Simulation summary

[r2SCAN meta-GGA] Ni₈In₂Bi in P4/mmm: theoretical E_g^SOC = 0.00 eV
[PBEsol+DMFT] Ni₃Al (trinickel aluminide) in Fm3̄m: largest screened d-shell local moment in the paramagnetic phase = 0.184 μ_B, largest unscreened (instantaneous) d-shell local moment = 1.016 μ_B, quasiparticle mass renormalisation = 1.570
[r2SCAN+rVV10] Mg₂SeS in R3̄m: modulus of elasticity in shear = 53 GPa, Young's modulus = 128 GPa
[r2SCAN meta-GGA] Hf₄VBi₂ in I4/mcm: interband contribution to ε_2 at 0.5 eV = 24, interband contribution to ε_2 at 0.75 eV = 18, interband contribution to ε_2 at 1 eV = 19, interband contribution to ε_2 at 1.25 eV = 19, interband contribution to ε_2 at 1.5 eV = 23, interband contribution to ε_2 at 2 eV = 25
[r2SCAN meta-GGA] ErIrSi in Pnma, (0 0 1) surface plane, terminated by Er over Si: direction-averaged surface stress (tensile positive) = 2.3 N/m
[r2SCAN meta-GGA] NbRhIr₄ in Cmmm: volume-normalised absorption cross-section of a small spherical particle in water over 400–700 nm = 7.6 μm²/μm³, volume-normalised absorption cross-section of a small spherical particle in water over 700–1350 nm = 2.8 μm²/μm³
[r2SCAN+U] Th2V2O9 in Cmce, (100) surface, on: anion: E_ads(H) on an anion = -0.06 eV
[r2SCAN meta-GGA] Rb₂Mg₅Pb₃ in I4/mmm: average imaginary part of the interband relative permittivity (800–2500 nm) = 10